compound, space group, case, method, remark, result
YZn3N3, P63/mmc, -, r2SCAN, -, bulk modulus B0 156 GPa
CsGaSn2F8, P-1, -, r2SCAN, -, electronic band gap at the r2SCAN level without SOC 3.38 eV
B20 CoSi, P213, dilute Ru solute, r2SCAN, it replaces Co, ΔH_soln (at solute saturation) 0.49 eV; change in volume on solute incorporation 5.8 Å³ per solute atom
Ti3TaCo2, P4/mmm, -, r2SCAN, -, Ti 3d contribution to N(EF) in states per eV per Ti atom 0.88; Ta 5d contribution to N(EF) in states per eV per Ta atom 0.58; Co 3d contribution to N(EF) in states per eV per Co atom 0.21
Cd5HgSe4Te2, P3m1, -, r2SCAN, -, "softest optical mode frequency at q = 0 (negative if unstable) 17.84 cm⁻¹; κl,avg (300 K) 1.823 W/m·K; basal-plane (⊥ c) lattice thermal conductivity at T = 300 K 2.012 W/m·K; orientation-averaged phonon thermal conductivity at 300 K for isotopically pure material 1.839 W/m·K"
HP2-SiS2, P21/c, "sulfur-on-silicon antisite, at (0.2, 0.13, 0.66) on a 4e lattice site", HSE06, -, (-1/-2) CTL above the VBM 2.62 eV; (-1/-2) CTL below the CBM 1.24 eV
La2Si, Cmcm, -, SevenNet-l3i5 (machine-learned potential), doubtful: it relaxed to a cell whose proportions differ from the given one's by over 8%, softest optical mode frequency at q = 0 (negative if unstable) 38.04 cm⁻¹
AcOBr, P4/nmm, -, r²SCAN shifted to the HSE06 gap, -, n⊥c (λ = 589 nm) 2.04; refractive index along the c axis at 589 nm 2.01